{"compound": "BaCeO3", "space_group": "Imma", "method": "r2SCAN meta-GGA", "electronic permittivity": 4.92, "ionic permittivity": 24.9, "refractive index": 2.22, "birefringence": 0.030, "reflectance below the gap": 0.143, "electronic polarisability [Å³ per formula unit]": 11.6}
{"compound": "TiPoO4", "space_group": "Cc", "method": "r²SCANh", "electronic permittivity": 6.57, "lowest optical vibration at Γ [cm⁻¹]": 18, "highest vibration at Γ, with the longitudinal shift [cm⁻¹]": 813}
{"compound": "CdZn3O4", "space_group": "P3m1", "method": "HSE06 hybrid DFT", "electronic permittivity": 4.07, "refractive index": 2.02, "birefringence": 0.054, "reflectance below the gap": 0.114, "electronic polarisability [Å³ per formula unit]": 12.4}
{"compound": "ZnGa2Te3S", "space_group": "P1", "method": "r²SCAN and r²SCAN+rVV10", "electronic permittivity": 8.31, "ionic permittivity": 2.88, "refractive index": 2.88, "birefringence": 0.144, "reflectance below the gap": 0.235, "electronic polarisability [Å³ per formula unit]": 32.8}
{"compound": "Ag2Ga2SeS3", "space_group": "C2", "method": "r2SCAN meta-GGA", "electronic permittivity": 6.59, "ionic permittivity": 2.87, "refractive index": 2.57, "birefringence": 0.077, "reflectance below the gap": 0.193, "electronic polarisability [Å³ per formula unit]": 27.7}
{"compound": "hexacelsian (BaAl2Si2O8)", "space_group": "P-3", "method": "HSE06 hybrid DFT", "electronic permittivity": 2.43, "refractive index": 1.56, "birefringence": 0.006, "reflectance below the gap": 0.048, "electronic polarisability [Å³ per formula unit]": 14.7, "experimental value": "BaAl2Si2O8 (celsian, C2/c): refractive index = 1.59 (at 589 nm, single value for birefringent crystal), size of the birefringence = 0.01 (at 589 nm)"}
{"compound": "Be2GeSiN4", "space_group": "I-4", "method": "HSE06 hybrid DFT", "electronic permittivity": 4.51, "refractive index": 2.12, "birefringence": 0.015, "reflectance below the gap": 0.130, "electronic polarisability [Å³ per formula unit]": 9.01}
{"compound": "Mg2SiO4", "space_group": "I-42d", "method": "r2SCAN meta-GGA", "electronic permittivity": 2.66, "ionic permittivity": 6.56, "refractive index": 1.63, "birefringence": 0.010, "reflectance below the gap": 0.058, "electronic polarisability [Å³ per formula unit]": 6.59, "experimental value": "Mg2SiO4 (forsterite): refractive index = 1.67 (at 589 nm, single value for birefringent crystal); Mg2SiO4 (forsterite, Pnma): size of the birefringence = 0.035 (at 589 nm, gamma minus alpha)"}